Within r²SCAN, Sc3Ni20B6 [Fm-3m] is found to have a G-modulus of 93.6 GPa, a Young's modulus of 246 GPa, a Poisson's ratio σ of 0.32, a ρ of 7.79 g cm⁻³, a hydrostatic bulk modulus of 224 GPa and a universal anisotropy index A^U of 0.01.

LaBCO [Pmmm] was studied in r²SCAN, where its G-modulus equals 62.1 GPa, its Young's modulus equals 160 GPa, its Poisson's ratio σ equals 0.29, its ρ equals 6.64 g cm⁻³, its hydrostatic bulk modulus equals 122 GPa and its universal anisotropy index A^U equals 0.26.

Within r²SCAN, Ni2Ir2Pt [C2/m] is found to have a G-modulus of 132 GPa and a Young's modulus of 342 GPa.

LaYCu3 [Cmcm] was studied in r²SCAN, where its G-modulus equals 14.6 GPa, its Young's modulus equals 41.0 GPa, its Poisson's ratio σ equals 0.40, its ρ equals 6.60 g cm⁻³, its hydrostatic bulk modulus equals 69.4 GPa and its universal anisotropy index A^U equals 0.75.

Y3InO [P1] was studied in r2SCAN+rVV10, where its G-modulus equals 30.2 GPa, its Young's modulus equals 77.2 GPa, its Poisson's ratio σ equals 0.28, its ρ equals 5.26 g cm⁻³, its hydrostatic bulk modulus equals 55.4 GPa and its universal anisotropy index A^U equals 0.73.

Within r2SCAN+U, Ba2V3F12 [P-1] is found to have a G-modulus of 26.2 GPa, a Young's modulus of 68.2 GPa, a Poisson's ratio σ of 0.30, a ρ of 4.65 g cm⁻³, a hydrostatic bulk modulus of 54.1 GPa and a universal anisotropy index A^U of 0.78.

Within r²SCAN, WFe3Al2 [P4/mmm] is found to have a G-modulus of 91.7 GPa, a Young's modulus of 229 GPa, a Poisson's ratio σ of 0.25, a ρ of 8.75 g cm⁻³, a hydrostatic bulk modulus of 151 GPa and a universal anisotropy index A^U of 0.79.

Within r²SCAN, AgMgRhF6 [P-31c] is found to have a G-modulus of 17.9 GPa, a Young's modulus of 48.5 GPa, a Poisson's ratio σ of 0.36, a ρ of 4.65 g cm⁻³, a hydrostatic bulk modulus of 52.4 GPa and a universal anisotropy index A^U of 0.77.

Mn3Cr2Ge3O12 [Ia-3d] was studied in r2SCAN+U, where its G-modulus equals 68 GPa and its Young's modulus equals 177 GPa.

Mg3Sn7 [C2/m] was studied in r²SCAN, where its G-modulus equals 5.2 GPa, its Young's modulus equals 15.0 GPa, its Poisson's ratio σ equals 0.45, its ρ equals 5.97 g cm⁻³, its hydrostatic bulk modulus equals 49.1 GPa and its universal anisotropy index A^U equals 8.6.

Within r²SCAN, Th2PON [P3m1] is found to have a G-modulus of 76.4 GPa and a Young's modulus of 194 GPa.

La2MgRh3Ge4 [P-4m2] was studied in r²SCAN, where its G-modulus equals 40.1 GPa, its Young's modulus equals 108 GPa, its Poisson's ratio σ equals 0.34, its ρ equals 7.70 g cm⁻³, its hydrostatic bulk modulus equals 115 GPa and its universal anisotropy index A^U equals 0.60.